Simulation summary

According to r²SCAN, the 119Sn nuclear gamma resonance (NGR) spectrum of tetragonal LaMg$_2$SnGe (lanthanum magnesium tin germanide) [I4mm] has a δ(Sn) relative to CaSnO$_3$ or SnO$_2$ of 1.93 mm/s, a Sn quadrupole splitting of -1.48 mm/s, a Sn-site V$_{zz}$ of 17.9 ×10²¹ V/m² and an EFG asymmetry (Sn) of 0.00.

At the r²SCAN level, the 119Sn nuclear gamma resonance (NGR) spectrum of trigonal Mg$_3$Zn$_8$Sn intermetallic [P3m1] shows a δ(Sn) relative to CaSnO$_3$ or SnO$_2$ of 2.63 mm/s, a Sn quadrupole splitting of -0.05 mm/s, a Sn-site V$_{zz}$ of 0.65 ×10²¹ V/m² and an EFG asymmetry (Sn) of 0.00.

At the r²SCAN level, the 119Sn nuclear gamma resonance (NGR) spectrum of monoclinic SnTaF$_7$ (tin tantalum fluoride) [P2$_1$/m] shows a δ(Sn) relative to CaSnO$_3$ or SnO$_2$ of 4.33 mm/s, a Sn quadrupole splitting of 0.89 mm/s, a Sn-site V$_{zz}$ of -10.5 ×10²¹ V/m² and an EFG asymmetry (Sn) of 0.42.

At the r2SCAN+rVV10 level, the 119Sn nuclear gamma resonance (NGR) spectrum of cubic Rb$_2$MgSnCl$_6$ (rubidium magnesium tin chloride) [Fm$\bar{3}$m] shows a δ(Sn) relative to CaSnO$_3$ or SnO$_2$ of 4.42 mm/s and a Sn quadrupole splitting of 0.00 mm/s.

According to r²SCAN, the 119Sn Mössbauer spectrum of PrMgSn [Pnma] has a δ(Sn) relative to CaSnO$_3$ or SnO$_2$ of 1.79 mm/s, a Sn quadrupole splitting of -0.96 mm/s, a Sn-site V$_{zz}$ of 11.6 ×10²¹ V/m² and an EFG asymmetry (Sn) of 0.13.

At the r²SCAN level, the 119Sn Mössbauer spectrum of MgPd6Sn [P4/mmm] shows a δ(Sn) relative to CaSnO$_3$ or SnO$_2$ of 1.64 mm/s, a Sn quadrupole splitting of -0.15 mm/s, a Sn-site V$_{zz}$ of 1.83 ×10²¹ V/m² and an EFG asymmetry (Sn) of 0.00.

According to r²SCAN, the 119Sn nuclear gamma resonance (NGR) spectrum of rhombohedral Sc$_4$IrPd$_2$Sn intermetallic [R$\bar{3}$m] has a δ(Sn) relative to CaSnO$_3$ or SnO$_2$ of 1.83 mm/s, a Sn quadrupole splitting of 0.23 mm/s, a Sn-site V$_{zz}$ of -2.81 ×10²¹ V/m² and an EFG asymmetry (Sn) of 0.00.

According to r²SCAN, the 119Sn Mössbauer spectrum of La3RhGa3Sn2 [P-62m] has a δ(Sn) relative to CaSnO$_3$ or SnO$_2$ of 2.03 mm/s, a Sn quadrupole splitting of 1.80 mm/s, a Sn-site V$_{zz}$ of -21.7 ×10²¹ V/m² and an EFG asymmetry (Sn) of 0.00.

At the r2SCAN+rVV10 level, the 119Sn Mössbauer spectrum of SnTe2 [Pbca] shows a δ(Sn) relative to CaSnO$_3$ or SnO$_2$ of 3.64 mm/s, a Sn quadrupole splitting of -0.03 mm/s, a Sn-site V$_{zz}$ of 0.34 ×10²¹ V/m² and an EFG asymmetry (Sn) of 0.40.

According to r2SCAN+rVV10, the 119Sn nuclear gamma resonance (NGR) spectrum of monoclinic BaSnTe$_2$ (barium tin telluride) [P2$_1$/c] has a δ(Sn) relative to CaSnO$_3$ or SnO$_2$ of 3.03 mm/s, a Sn quadrupole splitting of 1.06 mm/s, a Sn-site V$_{zz}$ of -12.1 ×10²¹ V/m² and an EFG asymmetry (Sn) of 0.61.

At the r²SCAN level, the 119Sn nuclear gamma resonance (NGR) spectrum of monoclinic Zn$_{11}$AlSn intermetallic [C2/m] shows a δ(Sn) relative to CaSnO$_3$ or SnO$_2$ of 3.36 mm/s and a Sn quadrupole splitting of -0.02 mm/s.

According to r²SCAN, the 119Sn nuclear gamma resonance (NGR) spectrum of tetragonal BaSc$_2$Sn$_2$O (barium scandium tin oxide) [P4/mmm] has a δ(Sn) relative to CaSnO$_3$ or SnO$_2$ of 1.88 mm/s, a Sn quadrupole splitting of -1.77 mm/s, a Sn-site V$_{zz}$ of 21.4 ×10²¹ V/m² and an EFG asymmetry (Sn) of 0.00.

According to r2SCAN+rVV10, the 119Sn nuclear gamma resonance (NGR) spectrum of orthorhombic Ba$_2$GaSnSe$_5$ (barium gallium tin selenide) [Cmc2$_1$] has a δ(Sn) relative to CaSnO$_3$ or SnO$_2$ of 2.67 mm/s, a Sn quadrupole splitting of 0.49 mm/s, a Sn-site V$_{zz}$ of -5.78 ×10²¹ V/m² and an EFG asymmetry (Sn) of 0.34.

According to r²SCAN, the 119Sn Mössbauer spectrum of Sn3(AsO4)F3 [R3] has a δ(Sn) relative to CaSnO$_3$ or SnO$_2$ of 3.34 mm/s, a Sn quadrupole splitting of 2.13 mm/s, a Sn-site V$_{zz}$ of -25.1 ×10²¹ V/m² and an EFG asymmetry (Sn) of 0.36.

According to r²SCAN, the 119Sn nuclear gamma resonance (NGR) spectrum of orthorhombic ZrPdSn intermetallic [Pnma] has a δ(Sn) relative to CaSnO$_3$ or SnO$_2$ of 1.56 mm/s, a Sn quadrupole splitting of -0.66 mm/s, a Sn-site V$_{zz}$ of 7.88 ×10²¹ V/m² and an EFG asymmetry (Sn) of 0.12.

At the r²SCAN level, the 119Sn nuclear gamma resonance (NGR) spectrum of trigonal NbVSnC (niobium vanadium tin carbide) [P$\bar{3}$m1] shows a δ(Sn) relative to CaSnO$_3$ or SnO$_2$ of 2.01 mm/s, a Sn quadrupole splitting of 2.24 mm/s, a Sn-site V$_{zz}$ of -27.0 ×10²¹ V/m² and an EFG asymmetry (Sn) of 0.00.

According to r²SCAN, the 119Sn Mössbauer spectrum of SrPt2AlSn [P21/m] has a δ(Sn) relative to CaSnO$_3$ or SnO$_2$ of 1.69 mm/s, a Sn quadrupole splitting of -0.12 mm/s, a Sn-site V$_{zz}$ of 1.45 ×10²¹ V/m² and an EFG asymmetry (Sn) of 0.21.

At the r²SCAN level, the 119Sn nuclear gamma resonance (NGR) spectrum of cubic Co$_2$ZnSn intermetallic [Fm$\bar{3}$m] shows a δ(Sn) relative to CaSnO$_3$ or SnO$_2$ of 1.26 mm/s, a Sn quadrupole splitting of -0.16 mm/s, a Sn-site V$_{zz}$ of 1.89 ×10²¹ V/m² and an EFG asymmetry (Sn) of 0.00.

At the r2SCAN+rVV10 level, the 119Sn nuclear gamma resonance (NGR) spectrum of monoclinic CaSnCl$_6$ (calcium tin chloride) [C2/m] shows a δ(Sn) relative to CaSnO$_3$ or SnO$_2$ of 0.64 mm/s, a Sn quadrupole splitting of -0.28 mm/s, a Sn-site V$_{zz}$ of 3.30 ×10²¹ V/m² and an EFG asymmetry (Sn) of 0.27.

According to r2SCAN+rVV10, the 119Sn nuclear gamma resonance (NGR) spectrum of triclinic KScSn$_2$Cl$_8$ (potassium scandium tin chloride) [P$\bar{1}$] has a δ(Sn) relative to CaSnO$_3$ or SnO$_2$ of 3.98 mm/s, a Sn quadrupole splitting of 1.21 mm/s, a Sn-site V$_{zz}$ of -14.3 ×10²¹ V/m² and an EFG asymmetry (Sn) of 0.33.

According to r²SCAN, the 119Sn Mössbauer spectrum of La3Ni2RhSn3 [P-62m] has a δ(Sn) relative to CaSnO$_3$ or SnO$_2$ of 1.78 mm/s, a Sn quadrupole splitting of -0.87 mm/s, a Sn-site V$_{zz}$ of 9.49 ×10²¹ V/m² and an EFG asymmetry (Sn) of 0.80.

According to r²SCAN, the 119Sn Mössbauer spectrum of ScAgGaSn [Pmmm] has a δ(Sn) relative to CaSnO$_3$ or SnO$_2$ of 2.02 mm/s, a Sn quadrupole splitting of -1.56 mm/s, a Sn-site V$_{zz}$ of 18.3 ×10²¹ V/m² and an EFG asymmetry (Sn) of 0.42.

According to r²SCAN, the 119Sn nuclear gamma resonance (NGR) spectrum of triclinic Ti$_4$SnO$_{10}$ (titanium tin oxide) [P$\bar{1}$] has a δ(Sn) relative to CaSnO$_3$ or SnO$_2$ of 0.05 mm/s, a Sn quadrupole splitting of 0.34 mm/s, a Sn-site V$_{zz}$ of 3.60 ×10²¹ V/m² and an EFG asymmetry (Sn) of 0.98.

At the r2SCAN+rVV10 level, the 119Sn Mössbauer spectrum of TlCo2SnCl8 [R-3] shows a δ(Sn) relative to CaSnO$_3$ or SnO$_2$ of 2.74 mm/s, a Sn quadrupole splitting of 0.06 mm/s, a Sn-site V$_{zz}$ of -0.77 ×10²¹ V/m² and an EFG asymmetry (Sn) of 0.00.

According to r2SCAN+rVV10, the 119Sn nuclear gamma resonance (NGR) spectrum of orthorhombic Y$_2$SnSe$_4$ (yttrium tin selenide) [Cmcm] has a δ(Sn) relative to CaSnO$_3$ or SnO$_2$ of 3.89 mm/s, a Sn quadrupole splitting of -1.55 mm/s, a Sn-site V$_{zz}$ of 18.7 ×10²¹ V/m² and an EFG asymmetry (Sn) of 0.10.

According to r2SCAN+rVV10, Sn-119 Mossbauer data on C20H15AuN2Sn [No. 15] has a δ(Sn) relative to CaSnO$_3$ or SnO$_2$ of 1.29 mm/s, a Sn quadrupole splitting of -3.91 mm/s, a Sn-site V$_{zz}$ of 47.2 ×10²¹ V/m² and an EFG asymmetry (Sn) of 0.00.

According to r2SCAN+rVV10, the 119Sn nuclear gamma resonance (NGR) spectrum of orthorhombic SrCuSn$_2$Se$_4$ (strontium copper tin selenide) [Cmcm] has a δ(Sn) relative to CaSnO$_3$ or SnO$_2$ of 3.33 mm/s, a Sn quadrupole splitting of 0.20 mm/s, a Sn-site V$_{zz}$ of -2.16 ×10²¹ V/m² and an EFG asymmetry (Sn) of 0.76.

At the r²SCAN level, the 119Sn nuclear gamma resonance (NGR) spectrum of hexagonal Au$_2$Ga$_2$Sn intermetallic [P6$_3$/mmc] shows a δ(Sn) relative to CaSnO$_3$ or SnO$_2$ of 2.24 mm/s, a Sn quadrupole splitting of -0.77 mm/s, a Sn-site V$_{zz}$ of 9.29 ×10²¹ V/m² and an EFG asymmetry (Sn) of 0.00.

According to r²SCAN, the 119Sn nuclear gamma resonance (NGR) spectrum of monoclinic Sc$_2$Pt$_2$Ga$_3$Sn intermetallic [Cm] has a δ(Sn) relative to CaSnO$_3$ or SnO$_2$ of 1.60 mm/s, a Sn quadrupole splitting of -0.38 mm/s, a Sn-site V$_{zz}$ of 4.38 ×10²¹ V/m² and an EFG asymmetry (Sn) of 0.50.

According to r²SCAN, the 119Sn nuclear gamma resonance (NGR) spectrum of hexagonal Y$_3$CoIn$_3$Sn$_2$ intermetallic [P$\bar{6}$2m] has a δ(Sn) relative to CaSnO$_3$ or SnO$_2$ of 1.80 mm/s, a Sn quadrupole splitting of 1.18 mm/s, a Sn-site V$_{zz}$ of -14.2 ×10²¹ V/m² and an EFG asymmetry (Sn) of 0.00.

At the r²SCAN level, the 119Sn nuclear gamma resonance (NGR) spectrum of monoclinic Y$_6$SnAs$_2$S$_3$ [C2/m] shows a δ(Sn) relative to CaSnO$_3$ or SnO$_2$ of 1.93 mm/s, a Sn quadrupole splitting of -0.27 mm/s, a Sn-site V$_{zz}$ of 3.19 ×10²¹ V/m² and an EFG asymmetry (Sn) of 0.44.

According to r²SCAN, the 119Sn nuclear gamma resonance (NGR) spectrum of hexagonal Y$_3$SnN$_2$ (yttrium tin nitride) [P6$_3$/mmc] has a δ(Sn) relative to CaSnO$_3$ or SnO$_2$ of 2.19 mm/s, a Sn quadrupole splitting of 2.92 mm/s, a Sn-site V$_{zz}$ of -35.2 ×10²¹ V/m² and an EFG asymmetry (Sn) of 0.00.